Computed values

ScZrCo2Ga2 in Pmn21
functional: PBE
unit cell volume (Z = 2): 187.2 Å³

orthorhombic GaCuSTe in #24
functional: MS-PBEl
unit cell volume (16 atoms): 368.5 Å³

monoclinic silver vanadium trioxide in #15
functional: PBE
unit cell volume (Z = 8): 642.5 Å³

tetragonal indium orthovanadate in #88
functional: PET-OMAD-S (machine-learned potential)
unit cell volume: 262.0 Å³
number of atoms in the cell: 24
volume per atom: 10.92 Å³

orthorhombic GaAl2P2As in #44
functional: PBEsol
unit cell volume: 253.8 Å³
number of formula units Z: 2

tetragonal W2SrBaO8 in #82
functional: PBEsol
unit cell volume (24 atoms): 374.5 Å³
volume per atom: 15.61 Å³

cubic Al5AuS8 in #216
functional: PBE
unit cell volume (56 atoms): 1055 Å³

hexagonal Ni2Nd2GeSi in #187
functional: PBEsol
unit cell volume: 113.4 Å³
number of formula units Z: 1
volume per atom: 18.90 Å³

Ta2Ti in I4/mmm
functional: MS-PBEl
unit cell volume: 105.5 Å³
number of atoms in the cell: 6

BaSrSi2N4 in Cmc21
functional: PBEsol
unit cell volume: 461.8 Å³
number of formula units Z: 4
volume per atom: 14.43 Å³

monoclinic ReTiNb2 in #10
functional: PBEsol
unit cell volume (Z = 1): 64.75 Å³

orthorhombic NbMg6O8 in #65
functional: r2SCAN
unit cell volume (60 atoms): 609.0 Å³